First-principles data

With r2SCAN, we obtain for ZrReH6 in R3m a cell volume (hexagonal axes) of 431.5 Å³ and a number of formula units Z of 6. Calculations on CsMoO8ScW in P3m1 with MACE-MPA-0 (machine-learned potential) yield a unit cell volume of 260.2 Å³, a number of formula units Z of 1 and a volume per atom of 21.68 Å³. With PET-MAD-S 1.6+D3(BJ) (machine-learned potential), we obtain for β-V2O5 in P21/m a cell volume (Z = 2) of 156.8 Å³. Calculations on Ca2H4Pd in I4/mmm with r2SCAN+rVV10 yield a cell volume (14 atoms) of 170.4 Å³. Calculations on CsAg2Br3 in Immm with r2SCAN+D3(BJ)-ATM+SOC yield a cell volume (12 atoms) of 381.0 Å³ and a volume per atom of 31.75 Å³. With r2SCAN+rVV10, we obtain for MnSc2Se4 in C2/m a unit cell volume of 317.8 Å³ and a number of atoms in the cell of 14. With r2SCAN, we obtain for ThFe2B2 in I4/mmm a conventional cell volume of 130.2 Å³ and a number of formula units Z of 2. Calculations on AuCuO2 in C2/m with r2SCAN yield a volume of the conventional unit cell of 101.5 Å³ and a number of atoms in the cell of 8. Calculations on Ca4CoO5 in R-3m with r2SCAN+U+rVV10 yield a volume of the unit cell (hexagonal axes, 30 atoms) of 380.7 Å³. Calculations on Fe9SiTh2 in P3m1 with r2SCAN yield a unit cell volume of 184.0 Å³ and a number of formula units Z of 1. With PET-MAD-S 1.6 (machine-learned potential), we obtain for ClRb in P63/mmc a volume of the unit cell (Z = 2) of 178.3 Å³ and a volume per atom of 44.58 Å³. With PET-OMat-S (machine-learned potential), we obtain for C14GeSi in Imm2 a cell volume of 227.5 Å³ and a number of formula units Z of 2. With PBE+D3(BJ), we obtain for HfSSe in C2/m a volume of the conventional unit cell (Z = 4) of 276.5 Å³. Calculations on D019 SnTi3 with BEEF-vdW yield a cell volume V of 144.1 Å³ and a number of formula units Z of 2. Calculations on As2Ga3Sb in P3m1 with PBEsol yield a unit cell volume (Z = 1) of 149.2 Å³ and a volume per atom of 24.87 Å³. Calculations on AgCGa in F-43m with PBEsol yield a unit cell volume (Z = 4) of 162.7 Å³. With PBEsol, we obtain for NaGaGeSe3S in P1 a cell volume of 184.8 Å³, a number of formula units Z of 1 and a volume per atom of 26.41 Å³. Calculations on Al3Co2Pt in P4/mmm with HSE06 yield a cell volume of 73.21 Å³ and a number of formula units Z of 1. Calculations on Mg2CdIr9 in Imm2 with mBEEF yield a unit-cell volume (Z = 2) of 339.0 Å³ and a volume per atom of 14.13 Å³. With r2SCAN, we obtain for Se2Tb in P4/nmm a cell volume V (6 atoms) of 138.0 Å³. Calculations on P2Te in P63/mmc with PET-OMAD-S (machine-learned potential) (remark: doubtful: it relaxed to a cell whose proportions differ from the given one's by over 8%) yield a unit cell volume (6 atoms) of 140.7 Å³. Calculations on LuNaO8S2 in P21/m with r2SCAN yield a conventional cell volume (24 atoms) of 298.3 Å³. With PBEsol, we obtain for InAlN2 in Pna21 a unit-cell volume of 202.9 Å³ and a number of formula units Z of 4. With PBEsol, we obtain for AlInGa2S6 in R3 a cell volume V (hexagonal axes, 30 atoms) of 560.8 Å³. Calculations on B5SeS4 in P-1 with r2SCAN yield a conventional cell volume of 300.8 Å³, a number of formula units Z of 2 and a volume per atom of 15.04 Å³. With r2SCAN+rVV10, we obtain for BrI3Pb2 in Pmn21 a cell volume of 433.8 Å³, a number of formula units Z of 2 and a volume per atom of 36.15 Å³. Calculations on LaCeGe4 in I-4m2 with r2SCAN yield a conventional cell volume of 283.9 Å³ and a number of formula units Z of 2. Calculations on IrLi in P-6m2 with revTPSS yield a volume of the conventional unit cell (Z = 1) of 26.37 Å³ and a volume per atom of 13.18 Å³. Calculations on Al2Cu in P4/mmm with SevenNet-l3i5 (machine-learned potential) yield a cell volume of 48.82 Å³, a number of atoms in the cell of 3 and a volume per atom of 16.27 Å³. Calculations on N2TaV in P321 with r2SCAN yield a unit cell volume of 124.6 Å³, a number of formula units Z of 3 and a volume per atom of 10.38 Å³. Calculations on AuVSe3 in P-3m1 with r2SCAN+rVV10 yield a unit cell volume of 211.0 Å³, a number of atoms in the cell of 10 and a volume per atom of 21.10 Å³. Calculations on O3Y2 in R-3m with LDA yield a volume of the unit cell (hexagonal axes) of 306.2 Å³ and a number of atoms in the cell of 15.